Calculated properties

Compound & Space group & Functional & Remark & Hole mass (harmonic mean over directions) [m_e] & Poisson's ratio (Hill average) & Longitudinal speed of sound in a polycrystal [km/s] & Transverse speed of sound in a polycrystal [km/s] & Elastic Debye temperature [K] \\
\hline
barium hexafluoronickelate(IV) (BaNiF$_{6}$) & R-3 & PBEsol & doubtful & 4.308 & 0.322 & 3.175 & 1.628 & 227.1 \\